Simulation summary

rhombohedral AgCrS$_2$ in R3m, no. 160 | GGA-PBEsol | unit cell volume (hexagonal axes): 209.0 Å³ | number of formula units Z: 3
cubic Hg$_3$Te$_2$Cl$_2$ in I2$_1$3, no. 199 | r²SCAN+D3 | cell volume V: 816.5 Å³ | number of atoms in the cell: 28
monoclinic Si$_5$Ge$_3$ in Cm, no. 8 | GFN1-xTB (tight binding) | conventional cell volume: 381.0 Å³ | number of atoms in the cell: 16
rhombohedral In$_2$Al$_3$As$_4$Bi in R3m, no. 160 | PET-OMAD-S (machine-learned potential) | unit cell volume (hexagonal axes): 799.6 Å³ | number of atoms in the cell: 30
RbKAl2Br8 in R-3 | r²SCAN+rVV10 | cell volume (hexagonal axes): 1223 Å³ | number of atoms in the cell: 36
orthorhombic ZrSc$_2$Pt$_3$In$_3$ in Amm2, no. 38 | r²SCAN+D3(BJ) | unit cell volume: 343.4 Å³ | number of atoms in the cell: 18 | volume per atom: 19.08 Å³
rhombohedral Ti$_2$Pt$_3$Zn$_2$ in R-3m, no. 166 | r²SCAN | conventional cell volume (hexagonal axes, Z = 3): 338.1 Å³
1T-TiTe2 in P-3m1 | HSE | volume of the conventional unit cell (3 atoms): 87.90 Å³
monoclinic Sr$_2$GeO$_4$ in P2$_1$/m, no. 11 | AM05 | volume of the unit cell: 224.5 Å³ | number of atoms in the cell: 14 | volume per atom: 16.04 Å³
MoZn2Al in P4/mmm | OFR2 | volume of the conventional unit cell: 56.21 Å³ | number of formula units Z: 1
IrNi2Ge4 in R-3m | r²SCAN | cell volume (hexagonal axes): 317.5 Å³ | number of atoms in the cell: 21 | volume per atom: 15.12 Å³
trigonal BaInSb in P3m1, no. 156 | r²SCAN+rVV10 | cell volume: 107.3 Å³ | number of atoms in the cell: 3
orthorhombic ZrCoSi in Pnma, no. 62 | SevenNet-0 (machine-learned potential) | unit cell volume: 178.6 Å³ | number of atoms in the cell: 12
cubic VN in Fm-3m, no. 225 | GFN1-xTB (tight binding) | cell volume: 66.18 Å³ | number of atoms in the cell: 8
triclinic C$_5$H$_{18}$B$_9$N in P-1, no. 2 | r²SCAN+rVV10 | conventional cell volume: 565.6 Å³ | number of atoms in the cell: 66
zinc-blende CdSe in F-43m | HSE06+D3 | conventional cell volume: 221.7 Å³ | number of atoms in the cell: 8 | volume per atom: 27.71 Å³